{"compound": "F4MgSr", "space_group": "Cmc2_1, #36", "method": "GW (G0W0 from r2SCAN)", "computed lowest direct bandgap [eV]": 11.68, "QP renormalization factor Z_VBM": 0.82, "QP weight at the CBM": 0.90, "computed SOC-corrected band gap [eV]": 11.68, "computed lowest direct bandgap including spin-orbit interaction [eV]": 11.68}
{"compound": "C14H12FeN2O6", "space_group": "C2/c", "method": "DFT-HSE06", "computed lowest direct bandgap [eV]": 2.55}